Computed values

With SevenNet-l3i5 (machine-learned potential), we obtain for Au7O4Tl (C2/m, monoclinic) a unit cell volume of 456.9 Å³ and a number of atoms in the cell of 24. Calculations on Hf4Zr2FeAs2 (Amm2) with r²SCAN yield a volume of the conventional unit cell of 339.5 Å³ and a number of atoms in the cell of 18. With MACE-MPA-0 (machine-learned potential), we obtain for Mo6CoAl (Pm-3) a cell volume (8 atoms) of 119.8 Å³ and a volume per atom of 14.98 Å³. Calculations on N2Nb3 (R-3c, rhombohedral) with r²SCAN yield a unit-cell volume (hexagonal axes, 30 atoms) of 372.9 Å³ and a volume per atom of 12.43 Å³. With r²SCAN, we obtain for lithium calcium germanate (Li2CaGeO4) (I-42m, tetragonal) a conventional cell volume (Z = 2) of 173.6 Å³. Calculations on indium monoselenide (InSe) (C2/m, monoclinic) with rVV10 (remark: doubtful: it relaxed to a cell whose proportions differ from the given one's by over 8%) yield a volume of the unit cell of 223.6 Å³ and a number of formula units Z of 4. Calculations on TiW5N6 (P-31m) with PET-OMat-S (machine-learned potential) yield a conventional cell volume (Z = 1) of 121.3 Å³. Calculations on C3CoN3Sr3 (P63/m, hexagonal) with r²SCAN yield a volume of the unit cell of 351.6 Å³ and a number of formula units Z of 2. With rev-vdW-DF2, we obtain for eriochalcite (Cl2CuH4O2) a unit-cell volume of 218.9 Å³ and a number of atoms in the cell of 18. Calculations on Nb2SiTe4 (P-1, triclinic) with r2SCAN+D4 yield a cell volume V of 365.7 Å³ and a number of atoms in the cell of 14. Calculations on BiCH3Cl2 (Cm, monoclinic) with optB86b-vdW yield a cell volume of 269.6 Å³ and a number of formula units Z of 2. With PBE, we obtain for Ce3Sn (Pm-3m) a cell volume of 110.6 Å³ and a number of atoms in the cell of 4. With optB88-vdW, we obtain for BeLi2Si (Imm2, orthorhombic) a unit-cell volume of 95.11 Å³ and a number of formula units Z of 2. Calculations on Nb2Si2Ti (P4/mbm, tetragonal) with PET-OMat-S (machine-learned potential) yield a volume of the unit cell of 157.6 Å³, a number of atoms in the cell of 10 and a volume per atom of 15.76 Å³. With r²SCAN, we obtain for GaNb3O13Ti2 (P2/m, monoclinic) a unit cell volume of 488.3 Å³, a number of formula units Z of 2 and a volume per atom of 12.85 Å³. Calculations on Ni3Pd (P4/mmm, tetragonal) with PET-OMat-S (machine-learned potential) yield a unit cell volume of 47.96 Å³ and a number of atoms in the cell of 4. Calculations on La4O7Sr (C2/m, monoclinic) with HSE06 yield a cell volume V (24 atoms) of 408.2 Å³. With r²SCAN, we obtain for Li3CaMg2Ge3 (P-4m2) a unit cell volume (Z = 1) of 170.4 Å³. With r²SCAN, we obtain for AgO6TeV (P-31c, trigonal) a unit cell volume of 226.4 Å³ and a number of formula units Z of 2. Calculations on IrCo (R-3m) with PET-OMat-S (machine-learned potential) yield a conventional cell volume (hexagonal axes) of 77.44 Å³ and a number of formula units Z of 3. With PBE, we obtain for PbSi5N8 (R-3m) a unit cell volume (hexagonal axes, 42 atoms) of 403.7 Å³. Calculations on Cd2Mg2Se5Zn (Imm2, orthorhombic) with PBEsol yield a volume of the conventional unit cell (20 atoms) of 522.0 Å³. Calculations on AlLa18Mn8Sb36 (C2, monoclinic) with r²SCAN yield a volume of the conventional unit cell (126 atoms) of 3737 Å³. Calculations on alpha-GeSe (Pnma) with r2SCAN+D4 yield a unit cell volume (Z = 4) of 191.6 Å³. With r2SCAN+rVV10, we obtain for N4Sc2Zr3 (P-3m1, trigonal) a unit-cell volume of 117.5 Å³, a number of formula units Z of 1 and a volume per atom of 13.05 Å³. With r²SCAN, we obtain for Mg3N4SrTi (Cm, monoclinic) a conventional cell volume (Z = 2) of 241.2 Å³. Calculations on nickel (Ni) (Pm-3n, cubic) with r²SCAN yield a unit-cell volume of 85.96 Å³ and a number of atoms in the cell of 8. Calculations on Li2Ba3AgAs3 (P-6m2) with r2SCAN+rVV10 yield a cell volume of 243.9 Å³ and a number of formula units Z of 1. Calculations on AlIn3P2Sb2 (Cmm2, orthorhombic) with r²SCAN yield a unit cell volume of 459.0 Å³ and a number of formula units Z of 2. With HSE06, we obtain for Y3Sc2InN6 (C2/m) a unit cell volume of 316.3 Å³ and a number of atoms in the cell of 24. Calculations on FeSiTa (Cmcm, orthorhombic) with r²SCAN yield a volume of the conventional unit cell (12 atoms) of 161.6 Å³ and a volume per atom of 13.47 Å³. With r²SCAN, we obtain for Fr2CuH3 (C2/c) a unit cell volume of 615.8 Å³ and a number of atoms in the cell of 24.